Calculated properties

Crystal, Space group, Case, Theory, Result
V2Pd6Cu, "Fmmm, No. 69", -, r²SCAN, V-site Vzz 1.37 ×10²¹ V/m²; V quadrupolar asymmetry parameter ηQ 0.22; magnitude of the V quadrupole coupling constant 1.72 MHz; highest NQR transition frequency for V 0.367 MHz; Cu-site Vzz -2.31 ×10²¹ V/m²; Cu quadrupolar asymmetry parameter ηQ 0.25
SrAg2Zn3, "P6/mmm, No. 191", -, r²SCAN, shear elastic modulus 27.7 GPa; modulus of elasticity in tension 73.2 GPa; Poisson ratio 0.32; crystal density 7.06 g/cm³; B 67.1 GPa; elastic anisotropy index Aᵁ 0.08
CdHg2ZnTeS3, "Amm2, No. 38", "+2.25% shear, axes [010] and [001]", r²SCAN, calculated minimum direct band gap 0.388 eV
TixZr1−xS2 (x = 0.256), "P-3m1, No. 164", random alloy, HSE, calculated minimum direct band gap over the sampled k-points 2.35 eV; calculated band gap bowing parameter 0.35 eV